Computed values

According to r²SCAN+rVV10, TiOF (P4/mmm) has an incompressibility of 205 GPa.
At the DFT (PBEsol) level, SrFeSn₃ (I4mm) shows a ΔHf of -0.29 eV/atom.